[r²SCAN] Co6Al (R-3, #148): cell volume V (hexagonal axes, Z = 3) = 237.2 Å³, volume per atom = 11.30 Å³
[PET-OMat-S (machine-learned potential)] SrNiCoSn2 (P4/nmm, #129): cell volume V = 210.2 Å³, number of atoms in the cell = 10
[PET-MAD-S 1.6+D3(BJ) (machine-learned potential)] TiAsCl (P3m1, #156): cell volume V (3 atoms) = 61.80 Å³
[GGA-PBE] ScNbSi4 (Amm2, #38): cell volume V = 189.5 Å³, number of formula units Z = 2, volume per atom = 15.79 Å³
[PET-OMat-S (machine-learned potential)] W6Ru7 (R-3m): cell volume V (hexagonal axes, 39 atoms) = 590.6 Å³, volume per atom = 15.14 Å³
[r²SCAN+U] CsCoF6 (C2/m, #12): cell volume V = 275.7 Å³, number of atoms in the cell = 16, volume per atom = 17.23 Å³
[GGA-PBE] TiHfCN (P4/mmm): cell volume V = 44.33 Å³, number of formula units Z = 1, volume per atom = 11.08 Å³
[HSE] HfZrSi4C6 (Cm): cell volume V = 288.0 Å³, number of atoms in the cell = 24
[HISS] MgLuNO (P4/mmm, #123): cell volume V (Z = 1) = 47.38 Å³
[GGA-PBEsol] NaMgAs (F-43m): cell volume V (12 atoms) = 273.6 Å³
[r²SCAN] Fe3Ni (Fm-3m): cell volume V = 185.6 Å³, number of atoms in the cell = 16
[r²SCAN] LaTa3N6 (P21/m, #11): cell volume V (20 atoms) = 238.8 Å³
[r²SCAN+rVV10] PbGe2Se2S (Cc, #9): cell volume V (Z = 4) = 594.2 Å³, volume per atom = 24.76 Å³
[GGA-PBEsol] Mn3FePb2F12 (C2, #5): cell volume V (36 atoms) = 546.4 Å³, volume per atom = 15.18 Å³
[r²SCAN] CrVWO6 (P42nm, #102): cell volume V = 187.7 Å³, number of atoms in the cell = 18
[r²SCAN+D4] GaGeS2 (P-3m1, #164): cell volume V (Z = 2) = 172.0 Å³